Calculated properties

[anisotropic Eliashberg theory in PBEsol] Ba2BeSi3 [No. 44]: superconducting critical temperature T_c (anisotropic Migdal–Eliashberg) = 0.7 K
[rev-vdW-DF2] SnGe2Te3 [No. 156]: potential well depth ΔE of the polar state = 5.9 meV/atom, barrier height ΔE for switching the polarization from +P to −P = 5.9 meV/atom
[DFT-r2SCAN] Ga2AlAs2Sb [No. 119]: m_h* (harmonic average over directions) = 0.130 m_e
[DFT-r2SCAN] pyrite-type PtBi2 [Pa-3] (remark: doubtful): average DOS within approximately ±0.4 eV of the Fermi level = 0.315 states/eV per atom
[DFT-HSE06] Ba2PdBr2 [No. 164]: calculated lowest direct bandgap = 2.08 eV
[DFT-r2SCAN] NaIO3 [No. 62], temperature: 300: highest principal lattice thermal conductivity (LTC) at 300 K from an r2SCAN phonon BTE calculation = 1.71 W m⁻¹ K⁻¹, average lattice thermal conductivity κ_L at 300 K without isotope scattering (Boltzmann transport equation, r2SCAN) = 1.56 W m⁻¹ K⁻¹, proportion of heat-carrying phonon scattering due to four-phonon interactions in an r2SCAN BTE calculation at 300 K = 15 %, phonon MFP at 50% of cumulative κ_L at 300 K from the Boltzmann transport equation with r2SCAN = 7.2 nm
[DFT-HSE06] Lu2WO6 [P212121]: net magnetization = 0.00 μ_B/atom
[DFT-PBEsol] CaScSiH [No. 187]: average DOS within approximately ±0.2 eV of the Fermi level = 0.140 states/eV per atom, G_Hill = 26.44 GPa, VRH Young's modulus = 69.04 GPa, Poisson's ratio (Voigt–Reuss–Hill average) = 0.306, polycrystalline longitudinal sound velocity = 6.079 km s⁻¹, polycrystalline shear wave velocity = 3.215 km s⁻¹